* Ga2(HPO3)3 in P63/m, #176, 300 K: r2SCAN lattice thermal conductivity 3.1 W/m-K, monoisotopic lattice thermal conductivity 3.1 W/m-K, lattice thermal conductivity at a grain size of 100 nm 2.2 W/m-K, phonon thermal diffusivity D_ph 1.5 mm²/s, constant-volume heat capacity 2.04 MJ/(m³ K), anharmonic linewidth/frequency (heat-capacity-weighted, %) 2.7
* rubidium gadolinium zinc telluride (RbGdZnTe3) in Cmcm, #63: r2SCAN+rVV10 bulk modulus B_0 23 GPa
* Pb2GeSi in P3m1, #156: r2SCAN+rVV10 (remark: doubtful: it includes the strain energy of another functional's geometry) formation energy per atom 0.37 eV/atom
* intermetallic LaMgPd2Ga2 in P-3m1, #164: r2SCAN distance between the nearest palladium and gallium atoms 2.58 Å, distance between the nearest magnesium and palladium atoms 2.73 Å, distance between the nearest lanthanum and gallium atoms 3.22 Å